First-principles data

## MgIrGa (P-6m2)
r2SCAN meta-GGA results
calculated band gap with SOC: 0.00 eV

## LaPt3B (P4mm)
r2SCAN meta-GGA results
calculated band gap with SOC: 0.00 eV

## PuHF (P4/nmm)
r2SCAN meta-GGA results
calculated band gap with SOC: 0.00 eV

## Ni4Pd2Pt (Cmmm)
r2SCAN meta-GGA results
calculated band gap with SOC: 0.00 eV

## Cu2ZnSi0.125Ge0.875S4 (Pmn2_1), statistically disordered mixed crystal
HSE06 hybrid DFT results
calculated band gap with SOC: 1.85 eV
calculated bowing constant of the band gap: 0.35 eV

## Nb2W5Mo5 (C2/m)
r2SCAN meta-GGA results
calculated band gap with SOC: 0.00 eV

## Ta2PdTe5 (Cmcm)
HSE06 hybrid DFT results
calculated band gap with SOC: 0.00 eV

## Sc6GeTe5 (C2/m)
r2SCAN meta-GGA results
calculated band gap with SOC: 0.00 eV

## Na4Sc3AlS8 (R-3m)
HSE06 hybrid DFT results
calculated band gap with SOC: 2.41 eV

## Cu2Cd0.375Zn0.625GeS4 (Pmn2_1), statistically disordered mixed crystal
HSE06 hybrid DFT results
calculated band gap with SOC: 1.72 eV
calculated bowing constant of the band gap: 0.02 eV

## HoHg3 (P63/mmc)
r2SCAN meta-GGA results
remark: 4f levels left out
calculated band gap with SOC: 0.00 eV

## La5PtTe4 (I4/mmm)
r²SCAN+rVV10 results
calculated band gap with SOC: 0.00 eV

## Pd15GaBi4 (P4/mmm)
r2SCAN meta-GGA results
calculated band gap with SOC: 0.00 eV

## Ti2V3W2 (R-3m)
r2SCAN meta-GGA results
calculated band gap with SOC: 0.00 eV

## Rh7Ir2 (P-31m)
r2SCAN meta-GGA results
calculated band gap with SOC: 0.00 eV

## RbInO (Cmcm)
HSE06 hybrid DFT results
calculated band gap with SOC: 0.00 eV

## Ba2VAsO7 (P-1), statistically disordered mixed crystal
HSE06 hybrid DFT results
calculated band gap with SOC: 5.25 eV

## BiAlSe2 (C2/c)
HSE06 hybrid DFT results
calculated band gap with SOC: 0.00 eV

## CrAu8 (I4/mmm)
r2SCAN meta-GGA results
calculated band gap with SOC: 0.00 eV

## Ti2Ni2GeSb (I-42d)
r2SCAN meta-GGA results
calculated band gap with SOC: 0.00 eV

## Er2Pd2Pb (P4/mbm)
r2SCAN meta-GGA results
remark: 4f levels left out
calculated band gap with SOC: 0.00 eV

## Cr5Ir (Cmmm)
r2SCAN meta-GGA results
calculated band gap with SOC: 0.00 eV

## Pd7Pt2Ga2 (Imm2)
r2SCAN meta-GGA results
calculated band gap with SOC: 0.00 eV

## CaPt7(SO4)8 (P-1)
HSE06 hybrid DFT results
calculated band gap with SOC: 3.62 eV
density ρ: 4.90 g/cm3
formation energy with respect to competing phases: 34 meV per atom